Calculations on TlInBr$_{6}$ (space group R$\bar{3}$) with SevenNet-0 (machine-learned potential) yield a unit cell volume (hexagonal axes, Z = 3) of 811.0 Å³.
With RPBE, we obtain for TiHfN$_{2}$ (space group P4/mmm) a volume of the conventional unit cell of 43.87 Å³ and a number of formula units Z of 1.
With r²SCAN, we obtain for BiPd$_{2}$Sc$_{2}$Sb (space group Pm) a cell volume of 525.6 Å³ and a number of formula units Z of 4.
With MACE-MPA-0 (machine-learned potential), we obtain for CoMoSi (space group P$\bar{6}$2m) a unit cell volume (Z = 3) of 111.4 Å³.